MgPtIn [F-43m]
functional: DFT-r2SCAN
elastic constant (C11): 128 GPa
elastic constant (C12): 75.2 GPa
elastic constant (C44): 23.1 GPa

HfMnRuRh [F-43m]
functional: DFT-PBEsol
lowest optical phonon at the zone centre (negative if imaginary): 160.6 cm⁻¹

SnTeS₄ [P2/m, No. 10]
functional: r2SCAN+rVV10
energy of formation: -0.20 eV/atom

CsMnPO₄ [Pna2₁, No. 33]
functional: r2SCAN+U
mean Bader basin volume (Cs): 36.2 Å³
mean Bader basin volume (Mn): 12.5 Å³
mean Bader basin volume (P): 2.8 Å³
mean Bader basin volume (O): 17.4 Å³

Rb₂Nd₂PaS₆ [C2/m, No. 12]
functional: r2SCAN+rVV10
site moments without 4f moments (Pa): 0.89 μB

Li₂MnBr₄ [Cmmm, No. 65]
functional: r2SCAN+U shifted to the HSE06 gap
refractive index at long wavelengths: 1.85
electronic permittivity: 3.43
refractive index at 589 nm: 1.89
birefringence at long wavelengths: 0.018
birefringence at 589 nm: 0.021
Abbe number: 34

Ba3Cu2Sb4 [C2/m]
functional: r2SCAN+rVV10
plasma frequency: 2.21 eV
rms Fermi velocity: 3.78 ×10⁵ m/s
resistivity times mean free path: 42.0 ×10⁻¹⁶ Ω m²
lowest plasma frequency: 1.09 eV
highest plasma frequency: 3.32 eV
resistivity times mean free path along best axis: 19.8 ×10⁻¹⁶ Ω m²

NiBiAsO₅ [P1̄, No. 2], neutral vacancy on the Bi sublattice (VBi), calculated in a cell of 32 atoms
functional: TM
calculated widest gap near the Fermi level: 0.238 eV
calculated gap between filled and empty levels: 0.160 eV

K₃Na₄Si₃(BF₄)F₁₈ [Imm2, No. 44]
functional: DFT-r2SCAN
refractive indices for light polarised (along a): 1.349
refractive indices for light polarised (along b): 1.350
refractive indices for light polarised (along c): 1.347

AgCu₂TaSe₄ [P4̄2m, No. 111]
functional: r2SCAN+rVV10 and r2SCAN
remark: signs depend on the cell's orientation
piezoelectric stress coefficient (e14): -0.06 C/m²
piezoelectric stress coefficient (e36): -0.10 C/m²

Sr2Pd2Zn15 [R-3m]
functional: DFT-r2SCAN
nearest neighbours (Zn–Zn): 2.56 Å
nearest neighbours (Pd–Zn): 2.74 Å
nearest neighbours (Sr–Pd): 3.07 Å

Zn₀.₀₆₂₅Cd₀.₉₃₇₅S₀.₇₅Se₀.₂₅/indium phosphide interface on InP(110)
functional: HSE06 with spin–orbit coupling
hole barrier from the first layer into the second: -0.727 eV
calculated first layer's gap: 1.898 eV
calculated second layer's gap: 1.384 eV